| crystal | symmetry | case | functional | remark | result | measured |
|---|---|---|---|---|---|---|
| tetragonal AgCu2TaSe4 | P-42m, no. 111 | - | r²SCAN+rVV10 | - | energy above hull 0.0 meV/atom; cohesive energy 4.35 eV/atom; density 6.28 g/cm³; formation energy with spin-orbit coupling -0.526 eV/atom | - |
| rhombohedral NaSr3Be3(BO3)3F4 | R3m, no. 160 | - | r2SCAN meta-GGA | signs depend on the cell's orientation | Pockels coefficient (r22) -0.98 pm/V; Pockels coefficient (r33) -0.33 pm/V; Pockels coefficient (r13) 0.06 pm/V; Pockels coefficient (r51) 0.05 pm/V | - |
| orthorhombic AlBN2 | Pmn21, no. 31 | +3% equibiaxial strain in (100), other strain components zero | r2SCAN meta-GGA | - | energy relative to the unstrained cell 29.75 meV/atom; mean in-plane stress, positive in tension 19.19 GPa | - |
| Ba4Nd4Zn3PtO15 | P63mc | - | r²SCAN+rVV10 | 4f moments left out | net magnetic moment 0.00 μB/atom | - |
| monoclinic Ti5NbC5 | C2/m, no. 12 | - | r2SCAN meta-GGA | - | shear modulus 167 GPa; Young's modulus 406 GPa; Poisson ratio 0.21; density 5.25 g/cm³; hydrostatic bulk modulus 235 GPa; universal anisotropy index 0.05 | - |
| hexagonal Nb2Mn3Zn | P63/mmc, no. 194 | double counting: fixed, bands: r2scan, kelvin: 600 | r²SCAN+DMFT at 600 K with a fixed double counting | - | magnetic ions' share of the states at the poorer edge of the gap by DMFT, taken as 0 if there is no gap or a wide band sets it 0.00 % | - |
| IrGa on ZnO(0001) | - | - | r2SCAN meta-GGA | - | interface energy 1.17 J/m² | - |
| orthorhombic HfMnAs | Pnma, no. 62 | - | r2SCAN meta-GGA | - | volume 15.9 Å³/atom | - |
| Mn3Cr2Te8 | P-3m1 | - | r²SCAN+rVV10 | - | electrons per atom (filled shells, Mn 3d) 5.5; band centre from the Fermi level (filled shells, Mn 3d) -3.50 eV; electrons per atom (filled shells, Cr 3d) 4.9; band centre from the Fermi level (filled shells, Cr 3d) -2.22 eV; electrons per atom (filled shells, Te 5s) 1.9; band centre from the Fermi level (filled shells, Te 5s) -11.31 eV | - |
| tetragonal ZnGaAlS4 | I-4, no. 82 | - | PET-OMAD-S (machine-learned potential) | - | volume 20.4 Å³/atom | - |
| P63/mmc Ru(10-10) on I4/mmm SnF4(001) | - | - | r²SCAN+rVV10 | - | shortest distance across 2.14 Å; interface dipole -2.15 eV | - |
| tetragonal Rh4Pt4Sn | I4/mmm, no. 139 | - | r2SCAN meta-GGA | - | theoretical band gap with spin-orbit coupling 0.00 eV | - |
| monoclinic Ca3Ru2Ge4 | C2/m, no. 12 | - | r2SCAN meta-GGA | - | absorption of a small sphere in water (400 to 700 nm) 16 μm²/μm³; absorption of a small sphere in water (700 to 1350 nm) 6.8 μm²/μm³ | - |
| cubic HfAuIn | F-43m, no. 216 | - | r2SCAN meta-GGA | - | energy above hull 0.0 meV/atom; cohesive energy 4.58 eV/atom; density 12.25 g/cm³; formation energy with spin-orbit coupling -0.561 eV/atom | - |
| tetragonal O | P42/mnm, no. 136 | - | r²SCAN+rVV10 | - | energy above hull 0.0 meV/atom; cohesive energy 2.93 eV/atom; density 1.78 g/cm³ | O (solid, Pm-3n): cohesive energy 2.6 eV per atom (at melting point); O2 (solid, Pm-3n): density 1.359 g/cm³ (54.36 K, solid at melting point) |
| triclinic VNCl4 | P-1, no. 2 | - | r²SCAN+U+rVV10 | - | bulk over shear modulus 1.95; longitudinal sound speed 3.07 km/s; transverse sound speed 1.70 km/s; mean sound speed 1.89 km/s; Debye temperature 200 K; minimum lattice thermal conductivity 0.45 W/(m K) | - |
| hexagonal Ta4InC2As | P-6m2, no. 187 | - | r2SCAN meta-GGA | - | interband ε2 (0.5 eV) 56; interband ε2 (0.75 eV) 28; interband ε2 (1 eV) 31; interband ε2 (1.25 eV) 28; interband ε2 (1.5 eV) 19; interband ε2 (2 eV) 18 | - |
| triclinic Pd5Pt2Ag2 | P-1, no. 2 | - | r2SCAN meta-GGA | - | mean Bader charge (Pd) 0.00 e; mean Bader charge (Pt) -0.19 e; mean Bader charge (Ag) 0.18 e | - |
| rhombohedral BiCrS2 | R-3m, no. 166 | - | r2SCAN meta-GGA | - | mean Bader charge (Bi) 0.49 e; mean Bader charge (Cr) 1.42 e; mean Bader charge (S) -0.95 e | - |
| La6Sn2SbSe3 | C2/m | 121Sb Mössbauer spectrum | r²SCAN+rVV10 | - | isomer shift against InSb (Sb) 1.16 mm/s; quadrupole coupling (Sb) -1.17 mm/s; field gradient Vzz (Sb) 2.66 ×10²¹ V/m²; field gradient's asymmetry (Sb) 0.49 | - |
| orthorhombic V5Cr6Al | Immm, no. 71 | - | r2SCAN meta-GGA | - | plasma frequency 3.34 eV; rms Fermi velocity 2.81 ×10⁵ m/s; resistivity times mean free path 13.6 ×10⁻¹⁶ Ω m²; lowest plasma frequency 2.85 eV; highest plasma frequency 3.97 eV; resistivity times mean free path along best axis 10.1 ×10⁻¹⁶ Ω m² | - |
| BaCa2Zn2Si2 | R-3m | - | r2SCAN meta-GGA | - | mean Bader basin volume (Ba) 29.7 Å³; mean Bader basin volume (Ca) 15.2 Å³; mean Bader basin volume (Zn) 23.5 Å³; mean Bader basin volume (Si) 31.6 Å³ | - |
| P4/nmm Ta2Se(001) on P63/mmc Tb(10-11) | - | - | r²SCAN+rVV10 | - | work of separation 1.79 J/m²; shortest distance across 2.81 Å; contact potential 0.610 eV | - |
| orthorhombic SrCaMgSbP | Cmc21, no. 36 | - | HSE06 + spin-orbit coupling | - | undoped conductivity over relaxation time (900 K) 0.0011 ×10¹⁸ per Ω m s | - |